Cs2F6Nb (P-3m1) by GGA-PBEsol -> volume of the conventional unit cell 169.7 Å³, number of atoms in the cell 9
RuS3Sr (Pnma) by r²SCAN (remark: doubtful) -> volume of the conventional unit cell (20 atoms) 405.4 Å³, volume per atom 20.27 Å³
Cs2Pd3S4 (Fmmm) by r²SCAN -> volume of the conventional unit cell (36 atoms) 972.8 Å³, volume per atom 27.02 Å³
VPdIr4 (C2/m) by GGA-PBEsol -> volume of the conventional unit cell (Z = 2) 166.4 Å³